Simulation summary

Task: estimate the DFT-r2SCAN result for Sc₃P₂S [P3̄m1].
Answer: E_form -1.9 eV/atom

Q: What does DFT-HSE06 give for Ir₂BaSb₂ [I4/mmm] (remark: doubtful: it includes the strain energy of another functional's geometry)?
A: The E_form is -0.6 eV/atom.